FeCoO3 (space group R-3, rhombohedral) by r2SCAN -> volume of the unit cell (hexagonal axes, 30 atoms) 279.3 Å³